DFT results

DFT (r2SCAN) gives Mn4GeSe8 (F-43m) a cell volume (Z = 4) of 1167 Å³.

r2SCAN+rVV10 predicts that BeThLaSi$_{3}$ (No. 25) has a cell volume (6 atoms) of 120.5 Å³ and a volume per atom of 20.08 Å³.

DFT (LDA) gives AlRuY$_{2}$ (No. 123) a cell volume (Z = 1) of 81.32 Å³.

DFT-PBEsol gives Nb3Co2Al3 (P-62m) a cell volume (8 atoms) of 120.2 Å³.

MACE-MPA-0+D3(BJ) (machine-learned potential) gives Ba2TiPbO6 (Fm-3m) a cell volume (Z = 4) of 573.3 Å³ and a volume per atom of 14.33 Å³.

PET-OMAD-S (machine-learned potential) predicts that CdSnP2 (P3m1) has a cell volume of 101.1 Å³ and a number of atoms in the cell of 4.

r2SCAN+U predicts that lithiophilite (MnLiPO$_{4}$) has a cell volume of 301.3 Å³ and a number of formula units Z of 4.

DFT (LDA) gives MgAg3 (I4/mmm) a cell volume (Z = 2) of 130.5 Å³ and a volume per atom of 16.31 Å³.

TM gives CuAu$_{7}$ (No. 69) a cell volume of 526.9 Å³ and a number of formula units Z of 4.

DFT (r2SCAN) gives NaBaNiH3 (P63/mmc) a cell volume (12 atoms) of 173.2 Å³ and a volume per atom of 14.43 Å³.

MACE-MPA-0 (machine-learned potential) predicts that SnGaIn$_{2}$Ti$_{12}$ (No. 187) has a cell volume (16 atoms) of 282.1 Å³.

SevenNet-0 (machine-learned potential) gives B2 LiMg (Pm-3m) a cell volume (2 atoms) of 40.36 Å³.

r2SCAN+rVV10 predicts that 3R-WSe$_{2}$ (No. 160) has a cell volume (hexagonal axes) of 186.4 Å³, a number of atoms in the cell of 9 and a volume per atom of 20.72 Å³.

PET-OMat-S (machine-learned potential) predicts that In$_{4}$AsSb$_{3}$ (No. 23) has a cell volume of 433.0 Å³ and a number of atoms in the cell of 16.

rev-vdW-DF2 predicts that ScSeBr (No. 59) has a cell volume (6 atoms) of 159.8 Å³ and a volume per atom of 26.63 Å³.

Stillinger-Weber (force field) predicts that Zn$_{3}$CdTe$_{4}$ (No. 38) has a cell volume of 474.9 Å³ and a number of atoms in the cell of 16.

DFT (r2SCAN) gives Cs2LiAlH6 (P-3m1) a cell volume (Z = 1) of 162.5 Å³.

DFT-PBE gives ScTaO4 (C2/c) a cell volume (24 atoms) of 271.5 Å³ and a volume per atom of 11.31 Å³.

DFT (r2SCAN) gives HfMnPd14 (P4/mmm) a cell volume (Z = 1) of 242.6 Å³ and a volume per atom of 15.16 Å³.

r2SCAN+D3(BJ) gives AgCuCl$_{8}$ (No. 5) (remark: doubtful: two programs disagree under rev-vdW-DF2) a cell volume of 540.4 Å³ and a number of atoms in the cell of 20.

DFT (r2SCAN) gives CuCaAs (No. 194) a cell volume of 119.0 Å³ and a number of formula units Z of 2.

MACE-MPA-0 (machine-learned potential) gives CoFeB$_{2}$ (No. 11) a cell volume (8 atoms) of 62.08 Å³ and a volume per atom of 7.760 Å³.

DFT (r2SCAN) gives ZnSc$_{2}$YC (No. 123) a cell volume (Z = 1) of 99.05 Å³ and a volume per atom of 19.81 Å³.

r2SCAN+rVV10 gives Sr$_{4}$AsN$_{4}$ (No. 5) a cell volume (Z = 4) of 722.2 Å³.